Simulation summary

At the DFT-r2SCAN level, Pr2Tb3Si4 (P21/c) shows a unit-cell volume (18 atoms) of 443.5 Å³.